amorphous Ni$_{0.57}$W$_{0.43}$ by DFT (r2SCAN) (remark: a learned potential made the glass; some cells are partly ordered; not converged) -> Seebeck coefficient α (T = 300 K) 2.7 μV K⁻¹
amorphous Zr$_{0.63}$Ti$_{0.27}$Al$_{0.1}$ by DFT (r2SCAN) (remark: a learned potential made the glass; not converged) -> Seebeck coefficient α (T = 300 K) 2.1 μV K⁻¹